Calculated properties

When CaNpO₄ (space group C2/m) is calculated with r²SCAN, the me* (DOS) is 11 m₀, the conduction band effective density of states Nc at room temperature is 9.2e+20 cm^-3, the ΔE to next CB (same spin) is 0.30 eV, the E_CBM(opposite spin) − E_CBM is 0.45 eV, the hole effective mass is 2.7 m₀ and the hole DOS effective mass is 4.4 m₀.

When Y₆Zn₂In (space group Immm) is calculated with r²SCAN, the magnetic moment per atom is 0.00 μB/atom.

When Rb₂KIrF₆ (space group Fm3̄m) is calculated with r²SCAN, the energy above the hull (EAH) is 8 meV/atom, the E_coh per atom is 3.99 eV per atom, the density is 4.78 g/cm³ and the formation enthalpy with spin-orbit coupling is -2.527 eV per atom.

When SrEu(CN₂)I₂ (space group Cm) is calculated with r²SCAN, the Eu local moment is 6.79 μB.

When C18H14ClN3 (space group P-1) is calculated with HSE06, the calculated E_gap is 2.86 eV.

We ran anisotropic Eliashberg theory in r2SCAN on Nb₃GaC (space group Cmcm) and found that its r2SCAN superconducting critical temperature from the anisotropic Eliashberg equations is 2.1 K.

When Tl₄Nb₂O₇ (space group P3̄m1) is calculated with r2SCAN+rVV10, the energy above the hull (EAH) is 47 meV/atom, the E_coh per atom is 5.22 eV per atom, the density is 7.22 g/cm³ and the formation enthalpy with spin-orbit coupling is -1.875 eV per atom.

We ran r2SCAN+rVV10 on SnBi₂Se₂Te₂ (space group R3m) (-0.8% (0001) biaxial strain) and found that its E(ε) − E(0) is 0.919 meV/atom and its mean biaxial stress (tension positive) is -0.592 GPa.

When KMgBi (space group P4/nmm) is calculated with r2SCAN+rVV10, the mean on-site interatomic force constant (IFC) for K is 26 N/m, the mean on-site interatomic force constant (IFC) for Mg is 60 N/m and the mean on-site interatomic force constant (IFC) for Bi is 72 N/m.

When Ti₅Te₄ (space group I4/m) (at T = 300 K) is calculated with r²SCAN (remark: These force constants put the top of the spectrum at 262 cm⁻¹, where frozen waves give 276, so the fit is doubtful), the median mean free path of heat-carrying phonons is 30 nm, the median group speed of heat-conducting phonon modes is 2.2 km s⁻¹ and the median lifetime of the phonons responsible for heat conduction is 13 ps.

We ran HSEsol+SOC on ScIrGa (space group P6̄m2) and found that its lowest zone-center optical phonon frequency (negative if imaginary) is 102.0 cm^-1.

When CsRb2MgBr5 (space group Immm) (+1.5% biaxial strain in the (100) plane) is calculated with r²SCAN, the length of lattice vector a is 5.241 Å, the lattice parameter b is 8.061 Å, the c is 16.26 Å, the density is 3.518 g/cm³, the average distance from each atom to its closest neighbor is 2.989 Å and the shortest Cs–neighbor distance in the first coordination shell is 3.897 Å.

When CuCPS (space group Cm) is calculated with PBEsol, the electronic density of states near the Fermi level (within about 0.4 eV) is 0.195 states/eV per atom and the configurational energy relative to the ordered R3m structure containing 40% unlike pairs is -60.57 meV/atom.

We ran PBEsol + spin-orbit coupling on HfPdPtAu (space group I4̄m2) and found that its ħω_ph at 50% of cumulative ρ(77 K) is 13 meV.

When amorphous ZrO₂ with a largely disordered CdTa overlayer, interfacial oxygen 7 nm⁻² is calculated with r²SCAN (remark: a learned potential made the glass; this method failed its lab check), the WF_eff is 4.127 eV.

We ran r²SCAN on Ti₂Ru₃As₂ (space group R3m) (at T = 600 K) and found that its lattice contribution to the thermal conductivity is 5.4 W/mK, its isotopically pure lattice thermal conductivity is 5.5 W/mK, its lattice thermal conductivity of a polycrystal with 100 nm grains is 4.3 W/mK, its thermal diffusivity due to phonons is 2.0 mm²/s, its constant-volume heat capacity is 2.70 MJ/(m³ K) and its heat-capacity-weighted anharmonic linewidth-to-frequency ratio in percent is 1.2.